First-principles data

* monoclinic LaTaO₄ (001) on C-type Dy₂O₃ (110): r²SCAN+rVV10 work of separation 2.31 J/m², shortest distance across 2.06 Å, interface dipole 1.46 eV
* hexagonal GaN (11-20) on cubic Si (100): r²SCAN+rVV10 work of separation 2.19 J/m², shortest distance across 1.80 Å, interface dipole -0.801 eV